Simulation summary

Crystal	Symmetry	Theory	Real part of the relative permittivity at 633 nm	Imaginary part of the dielectric constant at a wavelength of 633 nm
HfNi2Sb2Sc	#122	r²SCAN	16	10
Co2PtSb6	#162	r²SCAN	17	33
La2MgAl2	P4/mbm	r²SCAN	-2.6	20
Fe2NiTi	#123	r²SCAN	4.7	35
Mg2PdPt3Si4	#115	r²SCAN	-5.3	16
MgCoP	P4/nmm	r²SCAN	0.65	9.4
ZrTiZn6	P-6m2	r²SCAN	-0.44	15
Ca2Pt3Ga4Si	P-4m2	r²SCAN	-7.0	17
FeMnSi4	#123	r²SCAN	18	13
La2Ni5Zn5	#47	r²SCAN	-6.2	17
GePb3Zr5	#193	r²SCAN	5.9	21
PdRhSi2	#26	r²SCAN	11	15
Ga2Ni3Zn	#123	r²SCAN	-3.3	9.6
SSi3Zr5	#193	r²SCAN	6.9	19
CMo2PrSi2	#123	r²SCAN	0.88	22
LiPd7	Fm-3m	r²SCAN	-15	15
C2Nb3S	#194	r²SCAN	-15	24
O4PdSr2	#139	r²SCAN	2.3	3.2
GaP2Sc6Se3	#12	r²SCAN	2.6	9.3
HfSbSe4	#12	r2SCAN+rVV10	11	7.3
MgRhZn	#38	r²SCAN	-5.1	18
Al3La2Mn	#166	r²SCAN	-5.9	24
BiIn5Sn4	#123	r²SCAN	-35	31
Al2SiZr	#63	r²SCAN	1.1	45